Simulation summary

zinc telluride (ZnTe), diffusion of interstitial argon, q=0 by HSE06 => migration barrier for 3D diffusion 0.91 eV
lanthanum zirconate (La2Zr2O7) (space group Fd-3m), diffusion of interstitial oxygen, ion charge: -2, path: the easiest by HSE06 on a learned potential's paths => migration energy barrier 2.57 eV
zinc-blende beryllium selenide (space group F-43m), beryllium vacancy diffusion, ion charge: 2, path: the easiest by HSE06 on a learned potential's paths => migration energy barrier 1.67 eV
β-gallium(III) oxide, diffusion of interstitial copper, q=+1 by RPA+ on r2SCAN's orbitals (remark: this method missed its lab check) => barrier height for migration in the [0 1 0] direction 0.17 eV
bixbyite indium(III) oxide, diffusion of interstitial antimony, q=+5 by r2SCAN (remark: In r2SCAN a form with the displaced host atom further from the guest, or the host further rearranged, lies up to 1.4 eV below the lowest compact form) => migration barrier for 3D diffusion 1.81 eV
aluminum nitride (AlN), diffusion of interstitial chlorine, q=+1 by HSE06 (remark: this method missed its lab check) => activation energy for 3D migration 1.54 eV
α-quartz silicon dioxide, diffusion of interstitial nitrogen, q=-1 by r2SCAN (remark: The lowest form's or the saddle's largest moves, in the smaller cell and then in HSE06, add up to over 0.8 Å, so HSE06's value is less sure) => migration barrier for 3D diffusion 1.46 eV
4H-silicon carbide, diffusion of interstitial zinc, q=0 by RPA+ on r2SCAN's orbitals (remark: r2SCAN's own value at that k-point differs by 0.40 eV from that with the cell's usual sampling, so the defect's levels disperse or its state differs; this method missed its lab check) => migration energy barrier E_m within the (0 0 1) plane 0.73 eV
silicon (Si), vacancy-assisted diffusion of substitutional carbon on silicon sites, q=0, unpaired electrons: 2 by HSE06 (remark: If the spin changes on the way, to 0 unpaired electrons, the barrier in r2SCAN could be as low as 2.46 eV; If the spin changes on the way, to 0 unpaired electrons, the barrier in HSE06 could be as low as 2.37 eV; this method missed its lab check) => activation energy for 3D migration 2.49 eV
gallium(III) phosphide (GaP), diffusion of interstitial ruthenium, q=+2 by RPA+ on r2SCAN's orbitals (remark: At the highest saddle the closed shell isn't the lowest electronic state; If the spin changes on the way, to 2 unpaired electrons, the barrier in r2SCAN in the smaller cell could be as low as 1.57 eV; r2SCAN's gap at that k-point is only 0.33 eV in one structure, and the RPA is unsure at small gaps) => activation energy for 3D migration 1.81 eV
Pb3Ga3Ge2SbO14 (space group P321), lead vacancy diffusion, ion charge: 2, path: the easiest by r2SCAN on a learned potential's paths => migration energy barrier 1.78 eV
zinc(II) oxide (ZnO), diffusion of interstitial manganese, q=+2, unpaired electrons: 5 by HSE06 (remark: this method missed its lab check) => activation energy for 3D migration 0.67 eV
A15 Nb3Ge (space group Pm-3n), Nb migration by the vacancy mechanism, path: the easiest by r2SCAN on a learned potential's paths => migration energy barrier 0.58 eV
ordered ferroelectric Hf0.5Zr0.5O2, diffusion of interstitial palladium, q=0 by HSE06 => ΔE_m ([1 0 0] direction) 0.88 eV
aluminum arsenide (AlAs), diffusion of interstitial bromine, q=-1 by CCSD(T) embedded in RPA+ (remark: not checked against measurements) => activation energy for 3D migration 0.69 eV
rutile stannic oxide, diffusion of interstitial iron, q=+3, unpaired electrons: 5 by HSE06 => ΔE_m ([0 0 1] direction) 0.24 eV
fluorite-type strontium fluoride, strontium vacancy diffusion, q=-2 by r2SCAN (remark: not checked against measurements) => single-hop diffusion barrier at the shortest hop distance of 4.09 Å 2.23 eV
tetragonal STO, strontium vacancy diffusion, q=-2 by HSE06 (remark: In 80 sites r2SCAN's value is 4.21 eV, so it may not be converged with the cell's size; r2SCAN's value in the smaller cell, where this and the later corrections are taken, differs from the larger cell's by 0.23 eV; not checked against measurements) => single-hop diffusion barrier at the shortest hop distance of 3.90 Å 3.79 eV